strontium metatantalate (space group C2/m), +2.4% shear strain between [100] and [010]
functional: PET-OMAD-S+D3(BJ) (machine-learned potential)
E_strained − E_unstrained: 1.098 meV/atom
shear stress: 1.028 GPa

CrMnPt6 (space group P4/mmm), -2% biaxial strain in the (110) plane
functional: PBEsol
remark: doubtful
E_strained − E_unstrained: 15.49 meV/atom

BaCaNi (space group P21/m), -2% uniaxial strain along [100]
functional: r2SCAN
E_strained − E_unstrained: 0.544 meV/atom
uniaxial normal stress (compression negative): -0.252 GPa

Cs2GeP2 (space group Ibam), -1.2% biaxial strain in the (100) plane
functional: PBEsol+D3
E_strained − E_unstrained: 1.659 meV/atom
average of the two in-plane principal stresses (tension taken as positive): -0.713 GPa

Ta11Cr (space group Cmmm), +2.4% biaxial strain in the (001) plane
functional: MACE-MPA-0 (machine-learned potential)
E_strained − E_unstrained: 12.50 meV/atom
average of the two in-plane principal stresses (tension taken as positive): 4.387 GPa

HfPdFeGa (space group I-4m2), +2.4% shear strain between [001] and [110]
functional: PET-OMat-S (machine-learned potential)
E_strained − E_unstrained: 1.776 meV/atom
shear stress: 1.536 GPa

B19 MoPt, -1.6% biaxial strain in the (010) plane
functional: MEAM (force field)
E_strained − E_unstrained: 13.72 meV/atom
average of the two in-plane principal stresses (tension taken as positive): -9.847 GPa

In4GaAlN6 (space group P3), +1.5% shear strain between [11-20] and [1-100]
functional: r2SCAN
E_strained − E_unstrained: 0.702 meV/atom
shear stress: 1.080 GPa